r²SCAN run on ZrTiSi2 (Pmn21) finished: density = 5.00 g/cm³, energy above competing phases = 20 meV/atom, cohesive energy = 5.79 eV/atom, states at Fermi level = 0.24 per eV per atom
r2SCAN with HSE06 band edges run on tetragonal ordered Mg0.25Zn0.75Se (I-42m), native Zn interstitial (remark: further charges may be stable) finished: transition level above valence band (+2/+1) = 2.15 eV, transition level below conduction band (+2/+1) = 0.53 eV, transition level above valence band (+1/0) = 2.25 eV, transition level below conduction band (+1/0) = 0.43 eV
r²SCAN run on rhombohedral Ba4ScRu3O12 (R-3m) finished: bulk over shear modulus = 2.61, longitudinal sound speed = 5.38 km/s, transverse sound speed = 2.71 km/s, mean sound speed = 3.04 km/s, Debye temperature = 376 K, minimum lattice thermal conductivity = 1.0 W/(m K)
r²SCAN run on monoclinic La3Zn4Al2 (C2/m) finished: formation energy = -0.42 eV/atom
r2SCAN+rVV10 with HSE06 band edges run on rhombohedral GeSb2Te4 (0001)/hexagonal WS2 (0001) heterojunction, coincidence cell 2 finished: valence offset (film less substrate) = 0.712 eV, conduction offset (film less substrate) = -0.565 eV
r²SCAN run on tetragonal Ba8Zr3Sb4O24 (I4/mmm), temperature: 600 K finished: median free path (heat carriers) = 23 nm, median speed (heat carriers) = 3.1 km/s, median lifetime (heat carriers) = 6.1 ps
r²SCAN run on monoclinic Mg2AuGa (P2_1/m) finished: elastic constant (C46) = 6.5 GPa
r²SCAN run on triclinic Ga7Ti2V7O32 (P1) finished: formation energy = -2.42 eV/atom
r2SCAN+rVV10 run on orthorhombic FeZr6Cl14 (Cmce), temperature: 600 K finished: lattice thermal conductivity within one 100 nm grain (a) = 0.69 W/(m K), lattice thermal conductivity within one 100 nm grain (b) = 0.57 W/(m K), lattice thermal conductivity within one 100 nm grain (c) = 0.75 W/(m K)
r2SCAN+U run on Mg2VO3 (Immm), at 300 K finished: cubic forces at classical thermal displacements percent of harmonic = 14, four phonon percent of heat carrying phonons scattering = 7, tunnelling percent of conductivity = 1
r2SCAN with spin–orbit coupling run on cubic LaGaO3 (Pm-3m) finished: valence spin splitting = 0.00 meV, valence spin splitting coefficient α = 0.00 eV Å, conduction spin splitting = 0.00 meV, conduction spin splitting coefficient α = 0.00 eV Å
r²SCAN run on Mg3GaSn4 (Pmmm) finished: computed band gap with spin-orbit coupling = 0.00 eV
r²SCAN run on Rb2Si3B2O10 (Fdd2) finished: electron density of states mass = 0.49 m_e, effective density of conduction states at 300 K = 8.6e+18 per cm³, distance to the next conduction band = 1.56 eV, hole mass = 11 m_e, hole density of states mass = 6.9 m_e, effective density of valence states at 300 K = 4.5e+20 per cm³
vdW-DF3-opt2 run on monoclinic Tl2YBiS4 (P2/m) finished: formation energy = -1.10 eV/atom
r2SCAN+U run on rhombohedral Ni2Fe3Cr(PO4)6 (R3) finished: mean electron effective mass = 19.00 m_e
r²SCAN run on hexagonal Hf3NiRh2Al3 (P-62m) finished: quadrupole coupling size (Al) = 3.70 MHz, highest NQR line (Al) = 1.05 MHz
r2SCAN+rVV10 run on RaCrS2 (P4/nmm) finished: mean Bader basin volume (Ra) = 30.1 Å³, mean Bader basin volume (Cr) = 12.1 Å³, mean Bader basin volume (S) = 29.0 Å³
r2SCAN+rVV10 run on monoclinic Cs6InAs3 (P2_1/m) finished: gap slope with pressure = 227 meV/GPa, computed gap slope with log volume = -3.96 eV, computed least direct gap slope with log volume = -3.79 eV, hydrostatic bulk modulus = 17.5 GPa
r²SCAN run on tetragonal IrAgIn4 (I4/mcm) finished: unscreened plasma energy of free electrons = 4.83 eV, least unscreened plasma energy over polarisations = 4.06 eV, lowest plasmon = 12.09 eV, plasmonic quality −ε1/ε2 at 633 nm = 0.43, sunlight absorbed by an opaque piece = 35 %, daylight through a 10 nm film = 32 %
r²SCAN run on La2CePt3Sn3 (Amm2) finished: plasma frequency = 2.03 eV, rms Fermi velocity = 3.71 ×10⁵ m/s, lowest plasma frequency = 1.60 eV, highest plasma frequency = 2.66 eV
r²SCAN run on CuAg2Au5 (I4/mmm) finished: computed band gap = 0.00 eV
r2SCAN with HSE06 band edges run on NH4CsF2 (Pnma), interstitial H, in equilibrium with the phases into which the crystal would decompose finished: formation energy with Fermi level at valence band top (charge +1) = -3.99 eV, formation energy with Fermi level at valence band top (charge -1) = 6.71 eV
r2SCAN+rVV10 run on β-gallia-structured Ga2O3 (010)/Ag (001) interface (remark: this method failed a lab check: a work of adhesion's change between two substrates) finished: work of separation = 1.35 J/m², work of adhesion (at most twice the metal's surface energy) = 1.35 J/m², contact angle = 88 degrees
r2SCAN with independent particles and HSE06's gap run on TaW2TcS8 (Cmcm) finished: spread of the onset of absorption between polarisations = 0.65 eV, electronic permittivity by independent particles = 11.53, limiting solar efficiency of a film 500 nm thick = 11.4 %, absorption coefficient at 589 nm = 2.60 per μm
r²SCAN run on Nd2Rh2In (P4/mbm) finished: plasma frequency = 3.13 eV, rms Fermi velocity = 3.73 ×10⁵ m/s, resistivity times mean free path = 20.2 ×10⁻¹⁶ Ω m², lowest plasma frequency = 2.55 eV, highest plasma frequency = 4.05 eV, resistivity times mean free path along best axis = 12.7 ×10⁻¹⁶ Ω m²
rSCAN run on tetragonal Ba2AgAuTe2F2 (P-4m2) finished: computed band gap = 1.33 eV
rVV10 run on trigonal NbSn2Se2Te4 (P3m1) (remark: without LO-TO splitting) finished: highest zone-center phonon frequency = 262 cm-1
r²SCAN run on monoclinic TbNi2B2 (C2/c) finished: reflectance (450 nm) = 44 %, reflectance (550 nm) = 52 %, reflectance (633 nm) = 50 %, reflectance (650 nm) = 52 %
HSE06 with spin–orbit coupling run on RbLiSO4 (P21/c), electrons finished: Seebeck coefficient at 600 K (doping 1e+18 per cm³) = -511 μV/K, Seebeck coefficient at 600 K (doping 1e+19 per cm³) = -315 μV/K, Seebeck coefficient at 600 K (doping 1e+20 per cm³) = -137 μV/K
PBEsol+DMFT run on MoVB4 (P6/mmm) finished: largest lasting moment of a d shell in the paramagnet = 0.189 μB, largest instantaneous moment of a d shell = 1.774 μB, mass enhancement of the quasiparticles = 1.164
r²SCAN run on BaAu2O4 (I41/a) finished: energy above hull = 0.0 meV/atom, cohesive energy = 4.11 eV/atom, density = 9.19 g/cm³, formation energy with spin-orbit coupling = -1.244 eV/atom
PBEsol run on hexagonal Ru9Ni (P-6m2), -2.4% (0001) biaxial strain finished: volume = 12.6 Å³/atom